Simulation summary

compound & theory & remark & result \\
\hline
a-LaAlO3 & r²SCAN+rVV10 & a learned potential made the glass & constant-volume specific heat (harmonic approximation, 500 K) 0.516 kJ/(kg K); constant-volume specific heat (harmonic approximation, 600 K) 0.534 kJ/(kg K) \\
a-Hf–Ti–O (20 at.% Hf, 13.3 at.% Ti and 66.7 at.% O) & r²SCAN+rVV10 & a learned potential made the glass & constant-volume specific heat (harmonic approximation, 100 K) 0.138 kJ/(kg K); constant-volume specific heat (harmonic approximation, 150 K) 0.213 kJ/(kg K); constant-volume specific heat (harmonic approximation, 200 K) 0.273 kJ/(kg K); constant-volume specific heat (harmonic approximation, 250 K) 0.318 kJ/(kg K); constant-volume specific heat (harmonic approximation, 300 K) 0.351 kJ/(kg K); constant-volume specific heat (harmonic approximation, 400 K) 0.394 kJ/(kg K) \\
a-SiCN:H (17 at.% Si, 64 at.% C, 5 at.% N and 14 at.% H, 2.744 g/cc) & r²SCAN+rVV10 & a learned potential made the glass; the glass is under strong stress & constant-volume specific heat (harmonic approximation, 500 K) 1.18 kJ/(kg K); constant-volume specific heat (harmonic approximation, 600 K) 1.32 kJ/(kg K) \\
a-Al–Mg–O–N (32.5 at.% Al, 10.8 at.% Mg, 51 at.% O and 5.7 at.% N) & r²SCAN+rVV10 & a learned potential made the glass & constant-volume specific heat (harmonic approximation, 500 K) 1.03 kJ/(kg K); constant-volume specific heat (harmonic approximation, 600 K) 1.08 kJ/(kg K) \\
amorphous Fe72B19Ti9 & DFT-r2SCAN & a learned potential made the glass & constant-volume specific heat (harmonic approximation, 500 K) 0.504 kJ/(kg K); constant-volume specific heat (harmonic approximation, 600 K) 0.513 kJ/(kg K) \\
a-Si–Zr–O–N (34 at.% Si, 1.8 at.% Zr, 49.4 at.% O and 14.8 at.% N) & r²SCAN+rVV10 & a learned potential made the glass & constant-volume specific heat (harmonic approximation, 100 K) 0.222 kJ/(kg K); constant-volume specific heat (harmonic approximation, 150 K) 0.367 kJ/(kg K); constant-volume specific heat (harmonic approximation, 200 K) 0.492 kJ/(kg K); constant-volume specific heat (harmonic approximation, 250 K) 0.599 kJ/(kg K); constant-volume specific heat (harmonic approximation, 300 K) 0.689 kJ/(kg K); constant-volume specific heat (harmonic approximation, 400 K) 0.826 kJ/(kg K) \\
a-InGeAsSe (atomic ratio In:Ge:As:Se = 20:25:6:49) & r²SCAN+rVV10 & a learned potential made the glass & constant-volume specific heat (harmonic approximation, 100 K) 0.215 kJ/(kg K); constant-volume specific heat (harmonic approximation, 150 K) 0.253 kJ/(kg K); constant-volume specific heat (harmonic approximation, 200 K) 0.270 kJ/(kg K); constant-volume specific heat (harmonic approximation, 250 K) 0.278 kJ/(kg K); constant-volume specific heat (harmonic approximation, 300 K) 0.283 kJ/(kg K); constant-volume specific heat (harmonic approximation, 400 K) 0.289 kJ/(kg K) \\
amorphous Ti39Zr32W29 & DFT-r2SCAN & a learned potential made the glass; some cells are partly ordered & constant-volume specific heat (harmonic approximation, 500 K) 0.242 kJ/(kg K); constant-volume specific heat (harmonic approximation, 600 K) 0.243 kJ/(kg K) \\
a-Y–Zr–Si–O (29 at.% Y, 6.5 at.% Zr, 2.7 at.% Si and 61.8 at.% O) & r²SCAN+rVV10 & a learned potential made the glass & constant-volume specific heat (harmonic approximation, 100 K) 0.191 kJ/(kg K); constant-volume specific heat (harmonic approximation, 150 K) 0.294 kJ/(kg K); constant-volume specific heat (harmonic approximation, 200 K) 0.370 kJ/(kg K); constant-volume specific heat (harmonic approximation, 250 K) 0.423 kJ/(kg K); constant-volume specific heat (harmonic approximation, 300 K) 0.461 kJ/(kg K); constant-volume specific heat (harmonic approximation, 400 K) 0.507 kJ/(kg K) \\
amorphous Ta39Zr38Hf23 oxide & r²SCAN+rVV10 & a learned potential made the glass & constant-volume specific heat (harmonic approximation, 500 K) 0.390 kJ/(kg K); constant-volume specific heat (harmonic approximation, 600 K) 0.404 kJ/(kg K) \\
FeCoB metallic glass (atomic ratio Fe:Co:B = 68:11:21) & DFT-r2SCAN & a learned potential made the glass & constant-volume specific heat (harmonic approximation, 500 K) 0.502 kJ/(kg K); constant-volume specific heat (harmonic approximation, 600 K) 0.511 kJ/(kg K) \\
a-Hf–Ba–Ti–O (24.8 at.% Hf, 6.4 at.% Ba, 4.3 at.% Ti and 64.5 at.% O) & r²SCAN+rVV10 & a learned potential made the glass & constant-volume specific heat (harmonic approximation, 500 K) 0.342 kJ/(kg K); constant-volume specific heat (harmonic approximation, 600 K) 0.353 kJ/(kg K) \\
a-Al–Si–O (25.1 at.% Al, 12.4 at.% Si and 62.5 at.% O) & r²SCAN+rVV10 & a learned potential made the glass & constant-volume specific heat (harmonic approximation, 500 K) 0.998 kJ/(kg K); constant-volume specific heat (harmonic approximation, 600 K) 1.06 kJ/(kg K) \\
a-SnGeSe (atomic ratio Sn:Ge:Se = 15:12:73) & r²SCAN+rVV10 & a learned potential made the glass & constant-volume specific heat (harmonic approximation, 500 K) 0.291 kJ/(kg K); constant-volume specific heat (harmonic approximation, 600 K) 0.293 kJ/(kg K) \\
a-Zn–Ga–Si–O (27.9 at.% Zn, 9.7 at.% Ga, 6.6 at.% Si and 55.8 at.% O) & r²SCAN+rVV10 & a learned potential made the glass & constant-volume specific heat (harmonic approximation, 500 K) 0.615 kJ/(kg K); constant-volume specific heat (harmonic approximation, 600 K) 0.637 kJ/(kg K) \\
a-Zn37.5Ga6.2In3.8O52.5 & r²SCAN+rVV10 & a learned potential made the glass & constant-volume specific heat (harmonic approximation, 100 K) 0.228 kJ/(kg K); constant-volume specific heat (harmonic approximation, 150 K) 0.322 kJ/(kg K); constant-volume specific heat (harmonic approximation, 200 K) 0.392 kJ/(kg K); constant-volume specific heat (harmonic approximation, 250 K) 0.443 kJ/(kg K); constant-volume specific heat (harmonic approximation, 300 K) 0.479 kJ/(kg K); constant-volume specific heat (harmonic approximation, 400 K) 0.523 kJ/(kg K) \\
a-GeTeS (atomic ratio Ge:Te:S = 35:30:35) & r²SCAN+rVV10 & a learned potential made the glass & constant-volume specific heat (harmonic approximation, 100 K) 0.212 kJ/(kg K); constant-volume specific heat (harmonic approximation, 150 K) 0.258 kJ/(kg K); constant-volume specific heat (harmonic approximation, 200 K) 0.284 kJ/(kg K); constant-volume specific heat (harmonic approximation, 250 K) 0.299 kJ/(kg K); constant-volume specific heat (harmonic approximation, 300 K) 0.308 kJ/(kg K); constant-volume specific heat (harmonic approximation, 400 K) 0.318 kJ/(kg K) \\
amorphous Fe65B17P13Zr5 & DFT-r2SCAN & a learned potential made the glass & constant-volume specific heat (harmonic approximation, 500 K) 0.502 kJ/(kg K); constant-volume specific heat (harmonic approximation, 600 K) 0.511 kJ/(kg K) \\
amorphous As30Se50Te20 & r²SCAN+rVV10 & a learned potential made the glass & constant-volume specific heat (harmonic approximation, 100 K) 0.210 kJ/(kg K); constant-volume specific heat (harmonic approximation, 150 K) 0.244 kJ/(kg K); constant-volume specific heat (harmonic approximation, 200 K) 0.260 kJ/(kg K); constant-volume specific heat (harmonic approximation, 250 K) 0.268 kJ/(kg K); constant-volume specific heat (harmonic approximation, 300 K) 0.273 kJ/(kg K); constant-volume specific heat (harmonic approximation, 400 K) 0.278 kJ/(kg K) \\
a-Si–Ca–O–N (39.4 at.% Si, 2.5 at.% Ca, 11.6 at.% O and 46.5 at.% N) & r²SCAN+rVV10 & a learned potential made the glass & constant-volume specific heat (harmonic approximation, 500 K) 0.946 kJ/(kg K); constant-volume specific heat (harmonic approximation, 600 K) 1.01 kJ/(kg K) \\
a-Y–Hf–O (36.7 at.% Y, 2.8 at.% Hf and 60.6 at.% O) & r²SCAN+rVV10 & a learned potential made the glass & constant-volume specific heat (harmonic approximation, 100 K) 0.181 kJ/(kg K); constant-volume specific heat (harmonic approximation, 150 K) 0.277 kJ/(kg K); constant-volume specific heat (harmonic approximation, 200 K) 0.346 kJ/(kg K); constant-volume specific heat (harmonic approximation, 250 K) 0.394 kJ/(kg K); constant-volume specific heat (harmonic approximation, 300 K) 0.426 kJ/(kg K); constant-volume specific heat (harmonic approximation, 400 K) 0.465 kJ/(kg K) \\
amorphous Si63Y37 oxynitride with 32% N & r²SCAN+rVV10 & a learned potential made the glass & constant-volume specific heat (harmonic approximation, 500 K) 0.704 kJ/(kg K); constant-volume specific heat (harmonic approximation, 600 K) 0.742 kJ/(kg K) \\
a-In–Sn–W–O (15.4 at.% In, 13.7 at.% Sn, 5.1 at.% W and 65.8 at.% O) & r²SCAN+rVV10 & a learned potential made the glass & constant-volume specific heat (harmonic approximation, 500 K) 0.413 kJ/(kg K); constant-volume specific heat (harmonic approximation, 600 K) 0.427 kJ/(kg K) \\
a-Si:H (91 at.% Si and 9 at.% H, 2.272 g/cc) & r²SCAN+rVV10 & a learned potential made the glass & constant-volume specific heat (harmonic approximation, 500 K) 0.867 kJ/(kg K); constant-volume specific heat (harmonic approximation, 600 K) 0.892 kJ/(kg K) \\